AM05 predicts that Mn2CuAl5 in Amm2 (remark: another spin order may be lower) has a magnetic moment per formula unit of 4.10 μB. r²SCAN gives CuAuS in Cmcm a net magnetic moment of 0.00 μB/formula unit. DFT-LDA gives intermetallic CoPt8 in I4/mmm a total spin moment of 3.74 μB per formula unit. r²SCAN predicts that AsSSc in P4/nmm has a total spin moment of 0.00 μB/formula unit. GGA-PBEsol gives intermetallic NiAg in Cmmm a total magnetic moment per formula unit of 0.22 μB. DFT-LDA gives LaBi2RuO6 (lanthanum bismuth ruthenium oxide) in R3 (remark: another spin order may be lower) a total magnetic moment of 0.99 μB per formula unit. r²SCAN+rVV10 predicts that La2O9Si3 in P6_3/m has a net moment per formula unit of 0.00 μB. DFT-LDA gives FeRhAg in P4/nmm (remark: not the ground state) a total magnetic moment of 2.58 μB per formula unit. r²SCAN+U gives BaVWO6 (barium vanadium tungsten oxide) in C2/c (remark: the magnetic order is undecided) a magnetic moment per formula unit of 1.00 μB. GGA-PBEsol predicts that CoAgSnSb (cobalt silver tin antimonide) in Pmn2_1 (remark: another spin order may be lower) has a total magnetic moment of 0.52 μB per formula unit. r²SCAN+rVV10+SOC gives CrS4Sb3Se4 in C2/m (remark: another spin order may be lower) a magnetic moment of 2.12 μB/formula unit. r²SCAN+rVV10 gives KSnVO4 in Cmcm a net magnetic moment of 0.00 μB/formula unit.